Compound, Symmetry, Method, Result
Cl2F5Tc, #2, r2SCAN+rVV10, field gradient Vzz (Tc) 7.29 ×10²¹ V/m²; field gradient's asymmetry (Tc) 0.43; quadrupole coupling size (Tc) 22.7 MHz; highest NQR line (Tc) 3.73 MHz; field gradient Vzz (Cl) 54.3 ×10²¹ V/m²; field gradient's asymmetry (Cl) 0.06
KCdP3O9, P-6c2, r²SCAN, field gradient Vzz (K) 2.03 ×10²¹ V/m²; field gradient's asymmetry (K) 0.00; quadrupole coupling size (K) 2.96 MHz; highest NQR line (K) 1.48 MHz; field gradient Vzz (Cd) -0.37 ×10²¹ V/m²; field gradient's asymmetry (Cd) 0.00
FeHfS3Tl, #63, r²SCAN, field gradient Vzz (Tl) -4.84 ×10²¹ V/m²; field gradient's asymmetry (Tl) 0.05; field gradient Vzz (Fe) 3.05 ×10²¹ V/m²; field gradient's asymmetry (Fe) 0.43; field gradient Vzz (Hf) 5.22 ×10²¹ V/m²; field gradient's asymmetry (Hf) 0.79
Pu2Rb3Te6Th, #12, r2SCAN+rVV10, field gradient Vzz (Th) 3.52 ×10²¹ V/m²; field gradient's asymmetry (Th) 0.20; quadrupole coupling size (Th) 265 MHz; highest NQR line (Th) 78.8 MHz
C3H7KN8O4, #2, r2SCAN+rVV10, field gradient Vzz (K) -0.72 ×10²¹ V/m²; field gradient's asymmetry (K) 0.41; quadrupole coupling size (K) 1.06 MHz; highest NQR line (K) 0.542 MHz
CrFe2Rh3, #65, r²SCAN, field gradient Vzz (Cr) -1.75 ×10²¹ V/m²; field gradient's asymmetry (Cr) 0.55; quadrupole coupling size (Cr) 6.35 MHz; highest NQR line (Cr) 3.33 MHz
brownmillerite GaMnO5Sr2, -, r2SCAN+U, field gradient Vzz (Sr) -4.08 ×10²¹ V/m²; field gradient's asymmetry (Sr) 0.71; quadrupole coupling size (Sr) 30.1 MHz; highest NQR line (Sr) 4.80 MHz; field gradient Vzz (Mn) -0.74 ×10²¹ V/m²; field gradient's asymmetry (Mn) 0.06
bismuth(III) sulfate, #15, r²SCAN, field gradient Vzz (Bi) 4.83 ×10²¹ V/m²; field gradient's asymmetry (Bi) 0.78; quadrupole coupling size (Bi) 49.2 MHz; highest NQR line (Bi) 7.79 MHz
tau-B6Co20Ti3, -, r²SCAN, field gradient Vzz (B) 0.28 ×10²¹ V/m²; field gradient's asymmetry (B) 0.00; quadrupole coupling size (B) 0.273 MHz; highest NQR line (B) 0.136 MHz
Ba2F6Sr, #71, r²SCAN, field gradient Vzz (Ba) -1.61 ×10²¹ V/m²; field gradient's asymmetry (Ba) 0.14; quadrupole coupling size (Ba) 9.20 MHz; highest NQR line (Ba) 4.61 MHz; field gradient Vzz (Sr) -1.14 ×10²¹ V/m²; field gradient's asymmetry (Sr) 0.66
C8H20Cl4MoO2, #14, r2SCAN+rVV10, field gradient Vzz (Mo) -14.5 ×10²¹ V/m²; field gradient's asymmetry (Mo) 0.46; quadrupole coupling size (Mo) 7.72 MHz; highest NQR line (Mo) 2.23 MHz; field gradient Vzz (O) -16.7 ×10²¹ V/m²; field gradient's asymmetry (O) 0.61
AuBNb, #63, r²SCAN, field gradient Vzz (Nb) 4.24 ×10²¹ V/m²; field gradient's asymmetry (Nb) 0.98; quadrupole coupling size (Nb) 32.8 MHz; highest NQR line (Nb) 5.02 MHz